Calculated properties

With r2SCAN+rVV10, we obtain for RaHfS3 [Pnma] a cell volume (20 atoms) of 502.2 Å³ and a volume per atom of 25.11 Å³.
With PET-OMat-S (machine-learned potential), we obtain for Mo$_3$Ta$_2$ [No. 166] a cell volume (hexagonal axes) of 249.8 Å³, a number of atoms in the cell of 15 and a volume per atom of 16.66 Å³.